Calculated properties

We ran r2SCAN on MgZrO₃ (magnesium zirconate) (R-3) and found that its atomic volume is 12 Å³/atom.